Q: What does DFT-PBEsol give for Na$_3$PAs$_2$I$_2$ in #42?
A: The unit cell volume (Z = 4) is 1020 Å³ and the volume per atom is 31.86 Å³.

Q: What does rev-vdW-DF2 give for Ge2Al2S5 in P-3m1?
A: The unit cell volume (9 atoms) is 171.6 Å³.

Task: estimate the DFT-PBEsol result for Zr7Zn in P-6m2.
Answer: unit cell volume 170.4 Å³ and number of atoms in the cell 8

Q: What does DFT-r2SCAN give for SrO in #194?
A: The unit cell volume is 274.1 Å³ and the number of atoms in the cell is 16.